Simulation summary

PBE predicts that Cu2FeNbS4 in P-42m has a cell volume per atom of 21.2 Å3/atom.
revPBE+D3(BJ) predicts that tetragonal CsAuI3 perovskite in I4/mmm has a directional harmonic mean hole mass ⟨1/m_h*⟩⁻¹ of 0.144 m_e.